Calculated properties

When ScAl2CON in R-3m, no. 166 is calculated with G0W0@HSE06, the least direct gap by G0W0 from HSE06 is 2.81 eV and the excess of the least direct gap over the band gap by G0W0 from HSE06 is 1.17 eV.
We ran a calculation of effective masses (r2SCAN on HSE06's structure, without spin-orbit coupling) on Pb2ThO4 in I4/mmm, no. 139 and found that its mean hole mass in r2SCAN is 1.09 mₑ, its density-of-states mass of the electrons is 0.33 mₑ, its electron mass in the lightest direction is 0.31 mₑ, its electron mass in the heaviest direction is 0.38 mₑ, its electrons' distance to the next band at their edge is 3.48 eV and its density-of-states mass of the holes is 3.18 mₑ.
We ran DFT (PBEsol) on SrBe2N2 in I4/mcm, no. 140 and found that its lowest optical phonon at the zone centre (negative if imaginary) is 120.8 cm⁻¹, its mean lattice thermal conductivity at 300 K is 14.08 W/(m K), its lattice thermal conductivity across the c axis at 300 K is 17.71 W/(m K), its lattice thermal conductivity along the c axis at 300 K is 6.818 W/(m K) and its mean lattice thermal conductivity at 300 K with a single isotope of each element is 14.14 W/(m K).
Experiment gives TlI (Cmcm) a band gap of 2.8 eV. When TlI in Cmcm, no. 63 is calculated with HSE06 hybrid DFT, the theoretical least direct gap is 2.62 eV.